Computed values

- LaSnSbO6 [P312]: vdW-DF-cx cell volume (Z = 1) 132.4 Å³
- Cd3HgS3Se [Amm2]: r²SCAN cell volume V 422.1 Å³, number of formula units Z 2
- potassium aluminum telluride (KAlTe2) [P3m1]: GGA-PBEsol volume of the unit cell (4 atoms) 153.0 Å³
- Rb2TeS [R3m]: r2SCAN+rVV10 cell volume (hexagonal axes) 469.0 Å³, number of formula units Z 3
- TiSiN [I-4m2]: RPBE cell volume 139.3 Å³, number of atoms in the cell 12
- magnesium mercury zinc telluride (MgHgZnTe3) [Imm2]: HSE12s volume of the conventional unit cell (12 atoms) 391.5 Å³
- FeGa4 [I-43d]: r²SCAN cell volume (Z = 12) 1072 Å³
- Ba2SnTiO6 [P4/mmm]: GGA-PBE unit cell volume 141.0 Å³, number of atoms in the cell 10
- cesium barium fluoride (CsBaF3) [R3c]: r²SCAN volume of the unit cell (hexagonal axes) 745.8 Å³, number of atoms in the cell 30
- BaCrSO [P21/m]: CHGNet 0.3.0 (machine-learned potential) volume of the unit cell 170.5 Å³, number of formula units Z 2
- BaSr2In9 intermetallic [R-3m]: r²SCAN conventional cell volume (hexagonal axes) 1056 Å³, number of formula units Z 3, volume per atom 29.34 Å³
- CrCu4 intermetallic [P-1]: GGA-PBEsol (remark: not the ground state) unit cell volume 59.35 Å³, number of atoms in the cell 5